Formula  Symmetry  Case  Method  Remark  Result
tetragonal ordered Hg$_{0.5}$Cd$_{0.5}$S  P-4m2  -  r2SCAN+rVV10  -  maximum phonon frequency 300 cm^-1; arithmetic mean of the phonon frequencies 162 cm^-1; θ$_{D}$ (from mean phonon frequency) 310 K; max. phononic bandgap width 74 cm^-1; ZPVE 30.0 meV per atom; isochoric specific heat capacity (298 K) 0.247 kJ/(kg K)
trigonal SrMg$_{2}$As$_{2}$  P-3m1  Li dopant on a Mg site (LiMg), in the growth environment that most promotes this defect  r2SCAN+rVV10 with HSE06 band edges  -  energy of defect formation with the Fermi level at the gap centre -0.05 eV
trigonal AlGeTe$_{3}$  P-31m  600 K  r2SCAN+rVV10  -  median mean free path of heat carriers 20 nm; v$_{median}$ of heat-carrying phonons 2.0 km s⁻¹; thermal-conductivity-weighted median phonon lifetime 9.0 ps
triclinic C$_{18}$H$_{13}$BrN$_{2}$O  P-1  -  r2SCAN+rVV10  -  ΔE$_{f}$ -0.02 eV atom⁻¹
tetragonal Sc$_{3}$NiPt$_{2}$  P4/mmm  -  r2SCAN meta-GGA  -  volume-normalised absorption cross-section of a small spherical particle in water over 400–700 nm 28 μm²/μm³; volume-normalised absorption cross-section of a small spherical particle in water over 700–1350 nm 6.4 μm²/μm³
NaRuP2O7  C2  -  r2SCAN shifted to the HSE06 gap  -  theoretical offset of the absorption onset above the band gap 0.28 eV; direct optical absorption onset E$_{onset}$ at 10 μm⁻¹ 4.35 eV; direct absorption coefficient at 589 nm 0.00 per μm; photovoltaic efficiency limit of a 0.5 μm film from direct optical transitions 9.8 %
amorphous Hf2Tb2O7 on monolayer MoS2  -  -  dielectric-dependent PBE0  a learned potential made the glass; this method failed its lab check; 4f levels left out  theoretical insulator bandgap E$_{g}$ 6.013 eV
monoclinic Ag$_{2}$AuAlF$_{6}$  C2/m  -  r2SCAN meta-GGA  -  modulus of rigidity (G) 18.7 GPa; modulus of elasticity 50.9 GPa; ν 0.36; D$_{calc}$ 6.79 g/cm³; K 53.4 GPa; universal anisotropy index A^U 3.3